## BaIrAl (space group Pnma)
r²SCAN results
bulk resistivity times mean free path along the axis where the product is largest: 32.4 ×10⁻¹⁶ Ω m²

## Cs$_{2}$HgSe$_{2}$ (space group Pbam), hole-type charge carriers
HSE06 + spin-orbit coupling results
maximum PF/τ at 300 K: 10 ×10¹⁰ W/(m K² s)
maximum PF/τ at 600 K: 19 ×10¹⁰ W/(m K² s)
maximum PF/τ at 900 K: 25 ×10¹⁰ W/(m K² s)

## Y$_{3}$MgIr$_{2}$ (space group P4/mmm)
r²SCAN results
optical dielectric constant (real part, 633 nm): -3.4
ε″(633 nm): 9.9

## CaCePt$_{4}$ (space group F$\bar{4}$3m)
r²SCAN results
EFG V$_{zz}$ (Ca): -0.01 ×10²¹ V/m²

## C8H12NO5PS2 (space group P21/m)
r2SCAN+rVV10 results
E above hull: 250 meV per atom
cohesion energy: 4.53 eV/atom
ρ: 1.65 g cm⁻³

## La3MgN (space group Pm-3m), temperature: 300
self-consistent phonons (a learned potential corrected by r2SCAN, on DFT's structure as the potential relaxed it when warm) results
SCPH lowest static phonon frequency of the superlattice at 300 K with an interatomic potential corrected to the r2SCAN level: 14 cm⁻¹
static-limit frequency of the lowest-lying mode that doubles the unit cell, from SCPH at 300 K with a machine-learned potential corrected to the r2SCAN level: 14 cm⁻¹
static frequency of the lowest Γ-point optical phonon at 300 K from SCPH with an r2SCAN-corrected potential: 62 cm⁻¹
degree of anharmonicity at 300 K with zero-point vibrations included (SCPH, ML potential corrected to r2SCAN): 0.27
volume at 300 K from SCPH with an r2SCAN-corrected machine-learned potential: 28.11 Å3/atom
SCPH lattice vibrational free energy at 300 K (r2SCAN-corrected machine-learned force field): -44.6 meV per atom

## ordered Cd$_{0.75}$Zn$_{0.25}$Te (space group P$\bar{4}$3m), Te(3d5/2) photoemission peak
HSE06 results
binding energy E$_{B}$ (E$_{VBM}$ = 0): 568.89 eV

## molybdenum tribromide (space group R$\bar{3}$c)
r2SCAN+U+rVV10 results
largest atomic magnetic moment: 2.36 Bohr magnetons
magnetization: 0.33 T
energy gain of the FM state over the most stable alternative spin configuration: 6 meV per magnetic atom

## Na$_{2}$Gd$_{2}$MgSi$_{4}$O$_{12}$F$_{2}$ (space group P2$_{1}$/c)
r²SCAN results
EFG V$_{zz}$ (Na): -1.09 ×10²¹ V/m²
Na-site field-gradient asymmetry parameter: 0.38
magnitude of e²qQ/h at the Na site: 2.73 MHz
highest NQR transition frequency for Na: 1.40 MHz
EFG V$_{zz}$ (Gd): 17.0 ×10²¹ V/m²
Gd-site field-gradient asymmetry parameter: 0.48

## MgPd$_{3}$O$_{6}$ (space group Cmmm), Na$_{\mathrm{Mg}}$ defect, substitution level 1/4
PET-OMat-S+D3(BJ) (machine-learned potential) results
ΔE$_{sub}$: 3.08 eV

## NaPuSn$_{2}$Br$_{8}$ (space group P$\bar{1}$)
r2SCAN+rVV10 results
d$_{NN}$(Sn–Br): 2.78 Å
d$_{NN}$(Pu–Br): 2.86 Å
d$_{NN}$(Na–Br): 2.91 Å

## Sr$_{8}$V$_{6}$O$_{19}$ (space group C2)
r2SCAN+U results
G: 80 GPa
Young's modulus: 203 GPa

## TiRh4Zn2Sn (space group P4/mmm)
r²SCAN results
electronic DOS at the Fermi energy: 0.30 per eV per atom

## Ba$_{4}$AlNbO$_{8}$ (space group P2$_{1}$/c)
r2SCAN shifted to the HSE06 gap results
direct absorption edge (α = 1 μm⁻¹): 4.81 eV
calculated absorption onset relative to the band gap: 0.31 eV
direct absorption edge (α = 10 μm⁻¹): 5.16 eV
coefficient of direct absorption for 589 nm light: 0.00 per μm
ideal solar cell efficiency for a 0.5 μm thick absorber with direct absorption only: 0.0 %

## Mg4IrCu2 (space group R-3m)
r²SCAN results
CIE 1976 lightness: 84
a* (CIELAB colour): -6
CIELAB b*: -2
CIELAB chroma: 7

## RbPuNbO$_{6}$ (space group C2)
r2SCAN+U results
ΔE$_{f}$: -2.69 eV/atom

## VSbS$_{3}$ (space group Pnma)
r2SCAN+rVV10 results
E above hull: 0.0 meV per atom
cohesion energy: 4.19 eV/atom
ρ: 4.34 g cm⁻³
ΔE$_{f}$ with SOC: -0.792 eV/atom

## Ti2MoFe5B2 (space group P4/mbm)
r²SCAN results
R at λ = 450 nm: 62 %
R at λ = 550 nm: 63 %
R at λ = 633 nm: 62 %
R at λ = 650 nm: 61 %

## tetragonal SrC2 (space group I4/mmm), holes
HSE06 + spin-orbit coupling results
Seebeck coefficient S at T = 600 K and doping concentration 1e+18 cm⁻³: 796 uV/K
Seebeck coefficient S at T = 600 K and doping concentration 1e+19 cm⁻³: 598 uV/K
Seebeck coefficient S at T = 600 K and doping concentration 1e+20 cm⁻³: 400 uV/K
Seebeck coefficient S at T = 600 K and doping concentration 1e+21 cm⁻³: 214 uV/K

## diamond cubic silicon
PBE results
calculated VBM–CBM gap: 0.61 eV
observed: band gap 1.12 eV (adamantine, 300 K)

## carbon, migration of the iron interstitial, diamond-cubic, q = 0, unpaired electrons: 2
HSE06 results
E$_{mig}$ for diffusion in three dimensions: 0.64 eV

## CaLaH5 (space group I41md)
r²SCAN results
in-plane (ab) electron effective mass: 0.80 m_0
effective electron mass in the c direction: 1.1 m_0

## AgAuIn$_{2}$Bi$_{2}$ (space group F222)
PBEsol results
wavenumber of the lowest-lying optical phonon at the Brillouin zone centre (negative if imaginary): 36.51 cm⁻¹

## Ca2SnTe3 (space group Immm)
r2SCAN+rVV10 shifted to the HSE06 gap results
static refractive index n(0): 3.26
high-frequency dielectric constant ε$_{∞}$: 10.6
optical anisotropy Δn in the long-wavelength limit: 0.740
birefringence at 589 nm: 1.471
direct absorption edge (α = 1 μm⁻¹): 1.62 eV